Computed values

Compound, Space group, Functional, Mean atomic volume [A^3/atom]
TlCuO, #87, r2SCAN+U, 20.1
NiSnO3 (nickel(II) stannate), #148, r2SCAN+U, 11.2